## MoOBr2Cl2 (P1)
r²SCAN+D3(BJ) results
unit cell volume: 148.5 Å³
number of atoms in the cell: 6

## Hf₃AlP (No. 63)
PBEsol results
unit cell volume (20 atoms): 385.9 Å³

## CsAgF₂ (No. 123)
r²SCAN+D3(BJ) results
volume of the unit cell: 83.86 Å³
number of formula units Z: 1

## NaBiSe₂ (No. 166)
r²SCAN+rVV10 results
cell volume V (hexagonal axes): 316.7 Å³
number of formula units Z: 3

## CuGa3Bi2Te2 (P-4m2)
r2SCAN results
conventional cell volume (8 atoms): 237.9 Å³

## tetragonal Mo₅Si₃ (No. 140)
optB86b-vdW results
unit cell volume (Z = 4): 457.0 Å³

## Y₃BiO₆ (No. 148)
r2SCAN results
conventional cell volume (hexagonal axes, 60 atoms): 933.0 Å³

## tetragonal BaNi₂P₄
PBE results
unit cell volume (14 atoms): 250.0 Å³

## ZrRuN₂ (No. 166)
MACE-MPA-0 (machine-learned potential) results
volume of the conventional unit cell (hexagonal axes, 12 atoms): 130.6 Å³

## GaSbTe (No. 62)
r2SCAN results
cell volume V: 397.8 Å³
number of atoms in the cell: 12

## WNbCo₆ (No. 187)
PET-OMat-S (machine-learned potential) results
volume of the conventional unit cell (Z = 1): 94.24 Å³

## Ti2CO2 (I-4m2)
r²SCAN+rVV10 results
cell volume V: 124.2 Å³
number of atoms in the cell: 10

## YSc₃GaN₅ (No. 8)
PBE results
volume of the unit cell (20 atoms): 239.8 Å³

## LaAcS₄ (No. 8)
r²SCAN+rVV10 results
cell volume: 323.0 Å³
number of formula units Z: 2
volume per atom: 26.92 Å³

## Li₂Be₂PAs (No. 99)
PET-OMat-S (machine-learned potential) results
cell volume: 82.17 Å³
number of formula units Z: 1

## hexagonal CdTe (No. 186)
PBEsol+D3(BJ) results
cell volume V: 132.9 Å³
number of atoms in the cell: 4
volume per atom: 33.23 Å³

## infinite-layer SrFeO2 (P4/mmm)
PBE results
unit cell volume (Z = 1): 54.12 Å³

## Cs3Pd4Sn2 (Fmmm)
r²SCAN+rVV10 results
unit cell volume (Z = 4): 1455 Å³

## KAg₂BiCl₆ (No. 148)
PET-MAD-S 1.6 (machine-learned potential) results
unit-cell volume (hexagonal axes, 30 atoms): 928.6 Å³

## BeGa₂SiP₄ (No. 121)
r²SCAN+rVV10 results
unit cell volume: 292.8 Å³
number of atoms in the cell: 16

## NaLi2AgI4 (I-42m)
PBEsol results
unit-cell volume (Z = 2): 558.7 Å³

## ClF₃ (No. 36)
PBEsol+D3(BJ) results
unit cell volume (Z = 4): 240.8 Å³
volume per atom: 15.05 Å³

## Sr₃As₂ (No. 164)
r2SCAN results
remark: doubtful: it relaxed to a cell whose proportions differ from the given one's by over 8%
unit-cell volume (5 atoms): 167.2 Å³

## HfZr3Ge4 (Cm)
r2SCAN results
cell volume V: 297.6 Å³
number of atoms in the cell: 16
volume per atom: 18.60 Å³